Calculated properties

tetragonal SrAuSi3 (P4/nmm) by DFT (r2SCAN) → net moment 0.00 μB per formula unit
rhombohedral CdCoO2 (R-3m) by LDA+U (remark: other calculations of this phase find no net moment) → net moment 3.00 μB per formula unit
orthorhombic YCo2GaC (Cmcm) by DFT-PBEsol → net moment 0.00 μB per formula unit
tetragonal Nd2InTl (P4/mmm) by TASK (remark: another spin order may be lower) → net moment 8.07 μB per formula unit
rhombohedral Ta2Be17 (R-3m) by DFT (r2SCAN) → net moment 0.00 μB per formula unit
tetragonal CoPt2Al2 (I4/mmm) by DFT (r2SCAN) → net moment 0.00 μB per formula unit
TiRuBe2 (Fm-3m) by DFT (r2SCAN) → net moment 0.00 μB per formula unit
cubic Ti2Pt6B (Fm-3m) by r²SCAN+SOC (remark: another spin order may be lower) → net moment 2.70 μB per formula unit
orthorhombic Ca4Cu3TiO9 (Ima2) by r²SCAN+U → net moment 0.00 μB per formula unit
cubic Sc3Rh4TiTe4 (P-43m) by DFT (r2SCAN) → net moment 1.00 μB per formula unit
ScPaF8 (Pm-3m) by r²SCAN+rVV10 → net moment 0.00 μB per formula unit
trigonal BaIrPbO6 (P312) by revTPSS (remark: another spin order may be lower) → net moment 2.75 μB per formula unit
tetragonal AlTa2O6 (P42/mnm) by DFT (r2SCAN) → net moment 0.00 μB per formula unit
monoclinic WO2 (P21/c) by DFT (r2SCAN) → net moment 0.00 μB per formula unit
K2PdF6 (P-3m1) by r²SCAN+rVV10 → net moment 0.00 μB per formula unit
Cu2NiSiS3Te (Cm) by DFT-PBEsol (remark: another spin order may be lower) → net moment 0.69 μB per formula unit
CdSb2O4 (C2/m) by r²SCAN+rVV10 → net moment 0.00 μB per formula unit
hexagonal Mn2CuBi2 (P-6m2) by DFT (r2SCAN) → net moment 8.1 μB per formula unit
orthorhombic Y4AuTe3 (Cmmm) by r²SCAN+rVV10 → net moment 0.00 μB per formula unit
Fe12CoNiPt2 (I4/mmm) by DFT-PBEsol (remark: another spin order may be lower) → net moment 35.08 μB per formula unit
hexagonal Gd5Si3B (P63/mcm) by DFT (r2SCAN) → net moment 22.66 μB per formula unit
tetragonal Ba2CaO2I2 (I4/mmm) by HSEsol → net moment 0.00 μB per formula unit
CsTcH8 (R3m) by DFT (r2SCAN) → net moment 0.00 μB per formula unit
rhombohedral Ni4Sn (R-3m) by hybrid DFT (HSE06) (remark: another spin order may be lower) → net moment 2.94 μB per formula unit
PaFeH5 (Immm) by DFT (r2SCAN) → net moment 0.00 μB per formula unit
rhombohedral LiMgZnMn3O8 (R3m) by DFT-PBEsol (remark: another spin order may be lower) → net moment 8.00 μB per formula unit
trigonal GaHf11N12 (P3m1) by DFT (r2SCAN) → net moment 0.00 μB per formula unit
1:2 ordered perovskite Ba3ZnTa2O9 by r²SCANh → net moment 0.00 μB per formula unit
orthorhombic MnFePd3Pt3 (Amm2) by optB88-vdW (remark: another spin order may be lower) → net moment 8.54 μB per formula unit
MnWS2Se2 (P-3m1) by TM (remark: another spin order may be lower) → net moment 2.90 μB per formula unit
WVSe4 (Cmmm) by DFT (LDA) → net moment 0.34 μB per formula unit
tetragonal Cs2AgCuF6 (P42/mnm) by DFT (r2SCAN) → net moment 0.00 μB per formula unit